DFT results

crystal & symmetry & method & remark & result \\
\hline
Sc$_3$C$_2$ & R-3m, no. 166 & r²SCAN+rVV10 & - & volume of the unit cell (hexagonal axes, 15 atoms) 250.1 Å³ \\
Ba$_3$SiSe & P3m1, no. 156 & PBE & doubtful & volume of the unit cell 199.4 Å³; number of atoms in the cell 5 \\
Co$_4$HfZrSi$_4$ & Cmmm, no. 65 & PBE & - & volume of the unit cell (20 atoms) 268.9 Å³; volume per atom 13.44 Å³ \\
CrPt$_6$In & P4/mmm, no. 123 & MACE-MPA-0 (machine-learned potential) & - & volume of the unit cell 126.6 Å³; number of formula units Z 1; volume per atom 15.82 Å³ \\